DFT results

We ran r2SCAN meta-GGA on delta-gallium and found that its reflectance (450 nm) is 87 %, its reflectance (550 nm) is 88 %, its reflectance (633 nm) is 88 % and its reflectance (650 nm) is 88 %.
We ran r²SCAN+rVV10 on BaSrMgSbAs (#36) and found that its quadrupole coupling size (As) is 63.0 MHz and its highest NQR line (As) is 33.1 MHz.
When Sc<sub>2</sub>ZnGeO<sub>6</sub> (#146) (+1.8% shear strain between [11-20] and [1-100]) is calculated with rigid-ion Morse (force field), the energy relative to the unstrained cell is 1.098 meV/atom and the shear stress is 1.815 GPa.
We ran r2SCAN meta-GGA on RaSi<sub>2</sub>P<sub>2</sub> (#105) and found that its nearest neighbours (Si–P) is 2.25 Å and its nearest neighbours (Ra–P) is 3.39 Å.
We ran r2SCAN meta-GGA on scandium digermanide (#63) and found that its phonon-limited resistivity at 300 K along the best direction in r2SCAN is 13.59 μΩ cm, its ratio of the highest to the lowest resistivity by direction in r2SCAN is 2.43, its phonon-limited resistivity at 77 K by Ziman's formula in r2SCAN is 2.95 μΩ cm, its rise of the phonon-limited resistivity with temperature at 300 K in r2SCAN is 0.363 % per K, its Drude lifetime of the electrons at 300 K in r2SCAN is 8.1 fs and its plasma energy in r2SCAN is 5.58 eV.
When a neutral vacant Si site (Va<sub>Si</sub>) (7-fold site) in ZrCo<sub>3</sub>Si<sub>2</sub> (#12) (36-atom cell) is calculated with r2SCAN meta-GGA (remark: doubtful: the cells may be in different spin or electronic states, so their differences needn't come from the stated change), the density of states within about 0.4 eV of the Fermi level is 0.649 states/eV per atom.
When In<sub>4</sub>Se<sub>3</sub>S (#186) is calculated with r²SCAN+rVV10, the band centre from the valence band top (filled shells, S 3p) is -3.12 eV.
When AgPd<sub>2</sub>AuO<sub>4</sub> (#10) is calculated with HSE06 hybrid DFT, the theoretical band gap is 0.59 eV.